r2SCAN+rVV10 gives AgScTe2 in P-3m1 a nearest-neighbour bond length d(Sc–Te) of 2.94 Å and a nearest-neighbour bond length d(Ag–Te) of 2.99 Å.
r²SCAN predicts that PdPtAuAl in P4mm has a nearest-neighbour bond length d(Pt–Al) of 2.57 Å, a nearest-neighbour bond length d(Pd–Al) of 2.58 Å and a nearest-neighbour bond length d(Pd–Au) of 2.88 Å.
r²SCAN predicts that CoRh3As4 in Pm, No. 6 has a nearest-neighbour bond length d(Rh–As) of 2.37 Å and a nearest-neighbour bond length d(Co–As) of 2.39 Å.
r2SCAN+rVV10 gives Au2TiTe3 in C2/m a nearest-neighbour bond length d(Au–Te) of 2.64 Å and a nearest-neighbour bond length d(Ti–Te) of 2.78 Å.
r²SCAN gives CoIrCuGe in F-43m, No. 216 a nearest-neighbour bond length d(Co–Ge) of 2.54 Å and a nearest-neighbour bond length d(Ir–Cu) of 2.54 Å.
r²SCAN predicts that Zr4Os2C in Fd-3m, No. 227 has a nearest-neighbour bond length d(Zr–C) of 2.33 Å and a nearest-neighbour bond length d(Zr–Os) of 2.70 Å.
r2SCAN+rVV10 predicts that TaS2Br2 in P-1 has a dNN(S–S) of 2.03 Å, a nearest-neighbour bond length d(Ta–S) of 2.47 Å and a nearest-neighbour bond length d(Ta–Br) of 2.72 Å.
r2SCAN+rVV10 gives BaCu2SiSe4 in I222, No. 23 a nearest-neighbour bond length d(Si–Se) of 2.29 Å, a nearest-neighbour bond length d(Cu–Se) of 2.31 Å and a nearest-neighbour bond length d(Ba–Se) of 3.35 Å.
r²SCAN gives CoNiAs in Pnma, No. 62 a nearest-neighbour bond length d(Co–As) of 2.21 Å and a nearest-neighbour bond length d(Ni–As) of 2.37 Å.
r²SCAN gives Gd(OH)Se in P21/m, No. 11 a nearest-neighbour bond length d(O–H) of 0.97 Å, a nearest-neighbour bond length d(Gd–O) of 2.38 Å and a nearest-neighbour bond length d(H–Se) of 2.83 Å.
r²SCAN gives TiPd6Au5 in Cmmm, No. 65 a nearest-neighbour bond length d(Pd–Au) of 2.72 Å and a nearest-neighbour bond length d(Ti–Pd) of 2.73 Å.
r²SCAN predicts that Pu2Rh3Ga in R-3m, No. 166 has a nearest-neighbour bond length d(Rh–Ga) of 2.54 Å and a nearest-neighbour bond length d(Pu–Rh) of 2.92 Å.
r²SCAN predicts that RhPtGa4 in I41/amd, No. 141 has a nearest-neighbour bond length d(Rh–Ga) of 2.52 Å and a nearest-neighbour bond length d(Pt–Ga) of 2.58 Å.
r²SCAN gives FeRh5Al6 in Immm, No. 71 a nearest-neighbour bond length d(Fe–Al) of 2.50 Å and a nearest-neighbour bond length d(Rh–Al) of 2.54 Å.
r2SCAN+rVV10 gives KHgSbS3 in C2/c, No. 15 a nearest-neighbour bond length d(Sb–S) of 2.39 Å, a nearest-neighbour bond length d(Hg–S) of 2.47 Å and a nearest-neighbour bond length d(K–S) of 3.10 Å.
r²SCAN gives FeV3S6 in P6322, No. 182 a nearest-neighbour bond length d(V–S) of 2.35 Å and a nearest-neighbour bond length d(Fe–S) of 2.41 Å.